r²SCAN+rVV10 gives a film of Sr4As2O(001) on trigonal germanium dioxide (10-11) a minimum atom–atom distance between film and substrate of 2.31 Å.
r²SCAN+U gives V2OF5 (P1) (absolute temperature 300 K) a lattice thermal conductivity κ_L in the a direction of 5.7 W m-1 K-1, a lattice thermal conductivity along [010] of 5.8 W m-1 K-1 and a c-axis lattice thermal conductivity of 7.2 W m-1 K-1.
r²SCAN predicts that Ca5Ga2Sb6 (Pbam) has a r²SCAN bandgap excluding SOC of 0.13 eV. Experimentally, Ca5Ga2Sb6 (Pbam) has an optical gap of 0.43 eV (Ca5Ga2As6 type, optical absorption).
BLYP predicts that Nb2Ta3 (C2/m) has a theoretical band gap of 0.0 eV.
r²SCAN+rVV10 predicts that LiPu3Cl8 (R-3m) has a J_s of 0.65 T and a spin polarization at the Fermi level of 100 %.
GGA-PBEsol gives Pt5Cd (C2/m) a formation energy from the elements of -0.1 eV per atom.
r²SCAN+rVV10 gives Sc5Te6 (P-3m1) a G-modulus of 36.7 GPa, an E-modulus of 90.5 GPa, a negative ratio of transverse to axial strain of 0.23, a crystal density of 5.49 g/cm3, an incompressibility K of 56.1 GPa and an elastic anisotropy (universal index) of 0.40.
r²SCAN with HSE06 band edges predicts that O on F's site in MgGaF5 (C2221) (site 4a at 0.66 0 0, in the growth that favours it most) has a formation energy E_f of the defect with charge +1 for a Fermi level at the top of the valence band of 0.01 eV, a formation energy E_f of the defect with charge 0 for a Fermi level at the top of the valence band of 1.81 eV and a formation energy E_f of the defect with charge -1 for a Fermi level at the top of the valence band of 6.22 eV.